{"compound": "SnCdAg₂Se₃S", "space_group": "Cm, No. 8", "method": "r²SCAN+rVV10", "volume [Å³/atom]": 26.6}
{"compound": "AlAg₂F₅", "space_group": "Cmcm, No. 63", "method": "r2SCAN", "gap slope with pressure [meV/GPa]": -49.8, "computed gap slope with log volume [eV]": 3.08, "computed least direct gap slope with log volume [eV]": 2.19, "hydrostatic bulk modulus [GPa]": 61.7}
{"compound": "Ag₃S₂Br₂", "space_group": "C2/m, No. 12", "method": "r2SCAN", "interband ε2 (0.5 eV)": 11, "interband ε2 (0.75 eV)": 6.5, "interband ε2 (1 eV)": 4.0, "interband ε2 (1.25 eV)": 4.8, "interband ε2 (1.5 eV)": 5.6, "interband ε2 (2 eV)": 1.2}
{"compound": "UH₈C₁₄O₆", "space_group": "C2/m, No. 12", "method": "HSE06", "computed band gap [eV]": 2.74}